Task: estimate the r2SCAN+D4 result for bcc Fe (space group Im-3m).
Answer: cell volume (2 atoms) 23.38 Å³

Q: What does EAM (force field) give for CuTa (space group R-3m)?
A: The cell volume (hexagonal axes) is 85.90 Å³, the number of atoms in the cell is 6 and the volume per atom is 14.32 Å³.

Q: What does MACE-MPA-0 (machine-learned potential) give for SrNiAuAg (space group R3m)?
A: The cell volume (hexagonal axes, 12 atoms) is 280.1 Å³.

Q: What does MS0 give for rock-salt SnSe (space group Fm-3m) (remark: doubtful: the cell's symmetry or starting geometry may have kept it from a lower structure)?
A: The cell volume (Z = 4) is 215.7 Å³.

Task: estimate the r²SCAN result for CoMn2H7 (space group R-3m).
Answer: cell volume (hexagonal axes, 30 atoms) 251.7 Å³

Q: What does GGA-PBEsol give for AlIrHfMg (space group F-43m)?
A: The cell volume (Z = 4) is 258.0 Å³.

Task: estimate the GGA-PBEsol result for Pd5La (space group Cmmm).
Answer: cell volume 214.9 Å³ and number of atoms in the cell 12

Q: What does r2SCAN+rVV10 give for HgIrGd2 (space group P4/mmm)?
A: The cell volume is 91.56 Å³ and the number of formula units Z is 1.

Q: What does GGA-PBEsol give for NbTaO5 (space group I4mm)?
A: The cell volume is 262.3 Å³, the number of atoms in the cell is 14 and the volume per atom is 18.74 Å³.

Q: What does GGA-PBEsol give for Ta2ZrVGe2 (space group I4mm)?
A: The cell volume (12 atoms) is 205.4 Å³ and the volume per atom is 17.12 Å³.

Q: What does LDA give for CdHg4Se2Te3 (space group Imm2)?
A: The cell volume is 628.5 Å³, the number of formula units Z is 2 and the volume per atom is 31.43 Å³.

Task: estimate the r2SCAN+rVV10 result for PdBiLa4Se3 (space group R3m).
Answer: cell volume (hexagonal axes) 780.3 Å³ and number of atoms in the cell 27

Q: What does vdW-DF3-opt2 give for LaCu2GeSi (space group I4mm)?
A: The cell volume (10 atoms) is 173.5 Å³ and the volume per atom is 17.35 Å³.

Task: estimate the r²SCAN result for TeSeO4 (space group Ima2).
Answer: cell volume 375.0 Å³, number of formula units Z 4 and volume per atom 15.62 Å³

Task: estimate the vdW-DF3-opt2 result for PtTa2Se7 (space group C2/m).
Answer: cell volume (Z = 4) 879.6 Å³

Q: What does r2SCANh+SOC give for MgSn3Se2Te2 (space group R3m)?
A: The cell volume (hexagonal axes, Z = 3) is 699.9 Å³ and the volume per atom is 29.16 Å³.

Task: estimate the r²SCAN result for Y3Ca2S6 (space group C2/m).
Answer: cell volume 527.3 Å³ and number of atoms in the cell 22

Task: estimate the PET-OMat-S+D3(BJ) (machine-learned potential) result for SnSi3Bi4S4 (space group P1).
Answer: cell volume 324.8 Å³ and number of formula units Z 1

Q: What does LDA give for HfTaAg (space group P4/nmm)?
A: The cell volume (6 atoms) is 106.3 Å³ and the volume per atom is 17.72 Å³.

Q: What does r2SCAN+U give for VCr2O5 (space group Cmcm)?
A: The cell volume (32 atoms) is 348.2 Å³.

Q: What does SevenNet-l3i5 (machine-learned potential) give for Al2Ta5C3 (space group R-3m)?
A: The cell volume (hexagonal axes, 30 atoms) is 415.8 Å³ and the volume per atom is 13.86 Å³.

Q: What does LDA give for half-Heusler PtMgSb?
A: The cell volume is 240.2 Å³, the number of atoms in the cell is 12 and the volume per atom is 20.02 Å³.

Task: estimate the PET-OMat-S (machine-learned potential) result for FeBi2ScO6 (space group C2/m).
Answer: cell volume 273.5 Å³ and number of formula units Z 2

Q: What does vdW-DF3-opt2 give for rock-salt TiN?
A: The cell volume is 75.28 Å³, the number of formula units Z is 4 and the volume per atom is 9.410 Å³.

Task: estimate the MACE-MPA-0 (machine-learned potential) result for TiScLa2O6 (space group I4/m).
Answer: cell volume 256.4 Å³ and number of formula units Z 2

Q: What does PET-OMAD-S (machine-learned potential) give for Ge4S3Te (space group R-3m)?
A: The cell volume (hexagonal axes) is 494.8 Å³, the number of formula units Z is 3 and the volume per atom is 20.62 Å³.

Q: What does PET-OMat-S (machine-learned potential) give for ordered Hf1.5Zr0.5N (space group Amm2)?
A: The cell volume is 188.2 Å³, the number of atoms in the cell is 12 and the volume per atom is 15.69 Å³.

Task: estimate the r²SCAN result for Ni2Ta9S6 (space group P-62m).
Answer: cell volume 301.9 Å³, number of atoms in the cell 17 and volume per atom 17.76 Å³

Task: estimate the GGA-PBE result for ZnNi7Mo2 (space group C2/m).
Answer: cell volume 240.8 Å³, number of formula units Z 2 and volume per atom 12.04 Å³

Q: What does LDA give for ZnSr2O2Cl2 (space group C2/m)?
A: The cell volume (14 atoms) is 264.8 Å³.

Task: estimate the r²SCAN result for KCsO8BrCl (space group R3m).
Answer: cell volume (hexagonal axes) 637.3 Å³, number of atoms in the cell 36 and volume per atom 17.70 Å³

Q: What does PBE+U give for V4BiAgO12 (space group P-1)?
A: The cell volume (18 atoms) is 277.3 Å³.